First-principles data

When tetragonal VCaO₂ (space group I4₁/amd, #141) is calculated with r2SCAN+U, the maximum on-site magnetic moment is 2.21 μ_B, the magnetisation μ0M is 0.00 T and the energy advantage of parallel spin alignment over the best alternative arrangement is -109 meV per magnetic atom.
We ran r2SCAN+rVV10 on tetragonal Bi₁₆O₂₅ (space group I-42m, #121) and found that its maximum on-site magnetic moment is 0.49 μ_B, its magnetisation μ0M is 0.04 T and its energy advantage of parallel spin alignment over the best alternative arrangement is 4 meV per magnetic atom.
We ran r2SCAN on cubic ReCrO₆ (space group Fm-3m, #225) and found that its maximum on-site magnetic moment is 0.52 μ_B, its magnetisation μ0M is 0.00 T, its magnitude of the spin polarisation P at the Fermi energy is 0.00 % and its energy advantage of parallel spin alignment over the best alternative arrangement is -10 meV per magnetic atom.
When K2CuP4O12 (space group P21/c) is calculated with r2SCAN (remark: the magnetic order is undecided), the maximum on-site magnetic moment is 0.70 μ_B, the magnetisation μ0M is 0.04 T and the energy advantage of parallel spin alignment over the best alternative arrangement is 0.0 meV per magnetic atom.
When trigonal Hf₃Al₂N₅ (space group P3m1, #156) is calculated with r2SCAN (remark: the magnetic order is undecided), the maximum on-site magnetic moment is 0.06 μ_B, the magnetisation μ0M is 0.04 T and the magnitude of the spin polarisation P at the Fermi energy is 24 %.
We ran r2SCAN on cubic InBe₃₁Te₃₂ (space group P-43m, #215) and found that its maximum on-site magnetic moment is 0.19 μ_B and its magnetisation μ0M is 0.00 T.
We ran r2SCAN on rhombohedral Co₂Fe₃ (space group R-3m, #166) and found that its maximum on-site magnetic moment is 3.00 μ_B, its magnetisation μ0M is 2.47 T, its magnitude of the spin polarisation P at the Fermi energy is 38 % and its energy advantage of parallel spin alignment over the best alternative arrangement is 231 meV per magnetic atom. Experiment gives Co2Fe3 (Im-3m) a saturation magnetisation of 2.45 T (film, electrodeposited with 3 g/L reducer additive, unannealed, under 0.8% boron, VSM).
We ran r2SCAN on GdV6Ge6 (space group P6/mmm) (remark: the magnetic order is undecided) and found that its maximum on-site magnetic moment is 7.05 μ_B, its magnetisation μ0M is 0.40 T, its magnitude of the spin polarisation P at the Fermi energy is 4 % and its energy advantage of parallel spin alignment over the best alternative arrangement is 0.0 meV per magnetic atom.